With DFT-HSE06, we obtain for ZrPbO3 (Imma) a calculated largest energy gap near the Fermi level of 3.151 eV and a calculated highest occupied to lowest unoccupied eigenvalue gap of 3.151 eV.
Calculations on In2Ga2AlAs5 (I-4m2) with GW (G0W0@r2SCAN) yield a calculated largest energy gap near the Fermi level of 1.175 eV and a calculated highest occupied to lowest unoccupied eigenvalue gap of 1.175 eV.
With B3LYP, we obtain for an Er_{Zr} center (4-fold site) in Zr3GeO8 (I-42m) (substituted fraction x = 1/12) a calculated largest energy gap near the Fermi level of 3.054 eV, a calculated highest occupied to lowest unoccupied eigenvalue gap of 1.264 eV, a total magnetization of the cell of 4 μB and a highest spin magnetic moment among all atomic sites of 3.306 μB.
Calculations on a Co_{Cu} center in InCuSiTe4 (I-4) (substituted fraction x = 1/5) with DFT-HSE06 (remark: doubtful: the step to a band edge, which was taken from another method's bands, may not hold here) yield a calculated largest energy gap near the Fermi level of 1.392 eV.